Compound  Space group  Method  Result
Rb2UBr4F2  C2/m  r²SCAN+U shifted to the HSE06 gap  refractive index n (λ → ∞) 1.69; optical dielectric constant 2.84; refractive index n (λ = 589 nm) 1.71; static electronic birefringence 0.103; optical birefringence at 589 nm 0.116; V-number 37
NaGdHgF6  P3  r²SCAN shifted to the HSE06 gap  refractive index n (λ → ∞) 1.63; optical dielectric constant 2.65; refractive index n (λ = 589 nm) 1.64; static electronic birefringence 0.013; optical birefringence at 589 nm 0.014; V-number 59
LuCo(CO3)2  R-3  r²SCAN+U shifted to the HSE06 gap  refractive index n (λ → ∞) 1.87; optical dielectric constant 3.52; refractive index n (λ = 589 nm) 1.94; static electronic birefringence 0.212; optical birefringence at 589 nm 0.239; direct-transition absorption onset at α = 1 × 10⁴ cm⁻¹ 2.64 eV
C8H20Cl4MoO2  P2_1/c  r²SCAN+rVV10 shifted to the HSE06 gap  refractive index n (λ → ∞) 1.73; optical dielectric constant 3.01; refractive index n (λ = 589 nm) 1.76; static electronic birefringence 0.019; optical birefringence at 589 nm 0.045; direct-transition absorption onset at α = 1 × 10⁴ cm⁻¹ 1.85 eV
RbKTl2O2  Cm  r²SCAN shifted to the HSE06 gap  refractive index n (λ → ∞) 2.16; optical dielectric constant 4.67; refractive index n (λ = 589 nm) 2.34; static electronic birefringence 0.070; optical birefringence at 589 nm 0.059; direct-transition absorption onset at α = 1 × 10⁴ cm⁻¹ 2.58 eV
Ba2HfO2S2  I4/mmm  r²SCAN shifted to the HSE06 gap  refractive index n (λ → ∞) 2.21; optical dielectric constant 4.86; refractive index n (λ = 589 nm) 2.29; static electronic birefringence 0.084; optical birefringence at 589 nm 0.106; V-number 20
IrAsSe  P2_13  r²SCAN shifted to the HSE06 gap  refractive index n (λ → ∞) 3.73; optical dielectric constant 13.9; refractive index n (λ = 589 nm) 4.29; direct-transition absorption onset at α = 1 × 10⁴ cm⁻¹ 2.53 eV; computed energy difference ΔE (absorption onset minus band gap) 0.41 eV; direct-transition absorption onset at α = 10 × 10⁴ cm⁻¹ 2.70 eV